First-principles data

| Compound | Symmetry | Method | Result |
|---|---|---|---|
| Sc2InAlN4 | Pm | DFT-r2SCAN | shortest center-to-vertex distance in the N coordination polyhedron 1.884 Å; largest N–ligand distance in the first coordination shell 2.208 Å |
| Sr$_{2}$MgRh$_{3}$As$_{4}$ | P$\bar{4}$m2 | DFT-r2SCAN | resistivity–mean free path product along the worst axis 46.7 ×10⁻¹⁶ Ω m² |
| LaNiCuSn$_{2}$ | P4/nmm | DFT-r2SCAN | zz component of the La electric-field-gradient tensor in its principal axis system 5.30 ×10²¹ V/m²; η$_{Q}$(La) 0.00; La quadrupolar coupling magnitude 26.4 MHz; position of the highest-frequency peak in the lanthanum NQR spectrum 5.65 MHz; zz component of the Ni electric-field-gradient tensor in its principal axis system -1.68 ×10²¹ V/m²; η$_{Q}$(Ni) 0.00 |
| nickel diselenide (NiSe$_{2}$) | P$\bar{3}$m1 | DFT (LDA) | N(E) within ~0.2 eV of E$_{F}$ 0.487 states/eV per atom; average Fermi velocity 4.763 10⁵ m/s |
| Co$_{2}$Sb$_{3}$ | R$\bar{3}$c | DFT-r2SCAN | local magnetic moment on Co 0.37 Bohr magnetons |
| Sr2Zn2O2SeS | P3m1 | DFT-r2SCAN | root-mean-square displacement of Sr along one axis at 0 K 0.043 Å; root-mean-square displacement of Zn along one axis at 0 K 0.047 Å; root-mean-square displacement of O along one axis at 0 K 0.059 Å; root-mean-square displacement of Se along one axis at 0 K 0.043 Å; root-mean-square displacement of S along one axis at 0 K 0.052 Å |
| Rb2GeF6 | P42/mnm | DFT-r2SCAN | net magnetic moment μ 0.0 μB/atom |
| Sc$_{2}$MgCu | P4/mmm | DFT-r2SCAN | zz component of the Sc electric-field-gradient tensor in its principal axis system 0.18 ×10²¹ V/m²; η$_{Q}$(Sc) 0.00; Sc quadrupolar coupling magnitude 0.953 MHz; position of the highest-frequency peak in the scandium NQR spectrum 0.204 MHz; zz component of the Mg electric-field-gradient tensor in its principal axis system -0.73 ×10²¹ V/m²; η$_{Q}$(Mg) 0.00 |